First-principles data

| Formula | Symmetry | Functional | Computed bandgap [eV] |
|---|---|---|---|
| SrCaMnSe3 | Cmcm | hybrid DFT (HSE06) | 2.77 |
| Mg14ZnFeO16 | P4/mmm | hybrid DFT (HSE06) | 3.58 |